orthorhombic NaLi3TiO4 (space group I222, #23)
functional: r2SCANh
volume of the unit cell: 202.3 Å³
number of formula units Z: 2
volume per atom: 11.24 Å³

monoclinic BiSc3Se2Te4 (space group Pm, #6)
functional: SevenNet-0 (machine-learned potential)
volume of the unit cell (10 atoms): 336.1 Å³

rhombohedral Sr2Pd7 (space group R-3m, #166)
functional: r2SCAN
volume of the unit cell (hexagonal axes): 1031 Å³
number of formula units Z: 6
volume per atom: 19.09 Å³

orthorhombic WMo2Ge6 (space group Fmmm, #69)
functional: MACE-MPA-0 (machine-learned potential)
volume of the unit cell: 562.7 Å³
number of formula units Z: 4